crystal & space group & theory & remark & result \\
\hline
YSc3S6 & P21/m & r²SCAN + SOC & The undoped crystal's own electrons and holes change the coefficient by 10 μV/K or more up to 10¹⁸ per cm³ at 900 K, and the second set's often at heavier doping and lower temperature too. Those values hang on the gap, and on giving electrons and holes the same relaxation time. r2SCAN usually makes a gap too narrow. HSE06 gives these bands a gap of 1.55 eV & S_undoped(600 K) 124 μV/K; S_undoped(900 K) 71 μV/K \\
Ag2GeTe2Se & Cmc21 & HSE06 + SOC & - & S_undoped(300 K) -690 μV/K; S_undoped(600 K) -330 μV/K; S_undoped(900 K) -202 μV/K \\
HgCdS2 & Pna21 & HSE06 + SOC & - & S_undoped(900 K) -549 μV/K \\
HgGa4Sb4Te & R3m & HSE06 + SOC & - & Seebeck tensor component Saa at 300 K without doping -385 μV/K; Seebeck tensor component Saa at 600 K without doping -234 μV/K; Seebeck tensor component Saa at 900 K without doping -212 μV/K \\